Compound  Space group  Functional  Bulk modulus K [GPa]
Sc2Nb2AlC2Br  P63/mmc  DFT-r2SCAN  132